DFT results

| compound | symmetry | functional | result |
|---|---|---|---|
| NpTi2O6 | C2/m | r²SCAN | conventional cell volume (18 atoms) 223.7 Å³ |
| H2P2ZrO6 | P-3m1 | HSE06+D3 | conventional cell volume (Z = 1) 141.6 Å³; volume per atom 12.87 Å³ |